Simulation summary

Calculations on La3RhAu (space group Cmcm) with DFT (r2SCAN) yield an absorption of a small sphere in water (400 to 700 nm) of 23 μm²/μm³ and an absorption of a small sphere in water (700 to 1350 nm) of 5.4 μm²/μm³.